Calculations on infinite-layer SrCuO2 ([110] axis strained uniaxially by +3.6%) with PBEsol+DMFT yield a Sommerfeld coefficient γ of 2.452 mJ/(mol K²).

With PBEsol+DMFT, we obtain for RuB (P-6m2) (-2% biaxial strain in the (10-10) plane) a Sommerfeld coefficient γ of 1.382 mJ/(mol K²).

With PBEsol+DMFT, we obtain for orthorhombic Ag1 Al1 Ru3 W3 (Pmm2) a Sommerfeld coefficient γ of 24.104 mJ/(mol K²).

Calculations on tetragonal Ag1 Cu1 Ti4 (P4/mmm) with PBEsol+DMFT yield a Sommerfeld coefficient γ of 10.692 mJ/(mol K²).